When Heusler GaMn2V is calculated with r²SCAN, the magnetic moment is 4.46 μB per formula unit. We ran r²SCAN on C2CoTm [Amm2] (remark: 4f moments left out) and found that its magnetic moment is 0.00 μB per formula unit. We ran r²SCAN on Al2Ge3Mg3P8 [P-4] and found that its magnetic moment is 0.00 μB per formula unit. When AlFe2InRh4 [P4/mmm] is calculated with r²SCAN, the magnetic moment is 9.0 μB per formula unit. When FeLiMn2O6 [R3] is calculated with HSE, the magnetic moment is 1.0 μB per formula unit. When Mn7N10Sr [Pc] is calculated with r²SCAN, the magnetic moment is 0.00 μB per formula unit. We ran GGA-PBE on La2Mn9Ru5 [I-42m] (remark: another spin order may be lower) and found that its magnetic moment is 3.54 μB per formula unit. When Bi2GaIn [I-42d] is calculated with r²SCAN+rVV10, the magnetic moment is 0.00 μB per formula unit. When rubidium phosphide [Fm-3m] is calculated with r²SCAN, the magnetic moment is 0.00 μB per formula unit. We ran r²SCAN+rVV10 on Al4Gd4O11 [Pm] and found that its magnetic moment is 0.00 μB per formula unit. We ran r²SCAN on Hf3MgN [Cmcm] and found that its magnetic moment is 0.00 μB per formula unit. We ran GGA-PBE on BiCsZn [P2_13] and found that its magnetic moment is 0.00 μB per formula unit. When Ti2O3 [C2/c] is calculated with r²SCAN+U+rVV10, the magnetic moment is 0.00 μB per formula unit. We ran r²SCAN on Te2Zr3 [I4/mmm] and found that its magnetic moment is 0.00 μB per formula unit. We ran r²SCAN on B7CaLiSi [Pmc2_1] and found that its magnetic moment is 0.00 μB per formula unit. When Al2N7Ti8 [R-3m] is calculated with r²SCAN, the magnetic moment is 0.00 μB per formula unit. When palladium selenate [C2/c] is calculated with optB86b-vdW, the magnetic moment is 0.00 μB per formula unit. We ran r²SCAN on CaGeN [P4/nmm] and found that its magnetic moment is 0.00 μB per formula unit. We ran r²SCAN+U on Br6NpRb3 [P2_1/c] and found that its magnetic moment is 4.0 μB per formula unit. When Cs2HgCoCl6 [Fm-3m] is calculated with r²SCAN+U+rVV10, the magnetic moment is 0.00 μB per formula unit. We ran r²SCAN+rVV10 on tetragonal cesium silver bismuth bromide and found that its magnetic moment is 0.00 μB per formula unit. When LaNi5Ga3 [Cmcm] is calculated with r²SCAN, the magnetic moment is 0.00 μB per formula unit. When spinel CdDy2S4 is calculated with r²SCAN+rVV10 (remark: 4f moments left out), the magnetic moment is 0.00 μB per formula unit. We ran r²SCAN+D4 on mercury(II) bromide iodide [Pmn2_1] and found that its magnetic moment is 0.00 μB per formula unit. When NiRuSb2Ti2 [I-42d] is calculated with GGA-PBE, the magnetic moment is 0.00 μB per formula unit. We ran PBEsol+SOC on MnRu2PtNi4 [P4/mmm] (remark: another spin order may be lower) and found that its magnetic moment is 1.71 μB per formula unit. When C2Ta2Ti [C2/c] is calculated with r²SCAN, the magnetic moment is 0.00 μB per formula unit. We ran r²SCAN on SeV2 [P4/nmm] (remark: the magnetic order is undecided) and found that its magnetic moment is 0.00 μB per formula unit. We ran r²SCAN on Au2K3O4 [Cmcm] and found that its magnetic moment is 0.00 μB per formula unit. When Cu2Mg11S12 [P-3m1] is calculated with r²SCAN, the magnetic moment is 0.00 μB per formula unit. When BeCaHP [P4/nmm] is calculated with HSE, the magnetic moment is 0.00 μB per formula unit. We ran AM05 on Mn2MoPt [F-43m] (remark: another spin order may be lower) and found that its magnetic moment is 4.73 μB per formula unit.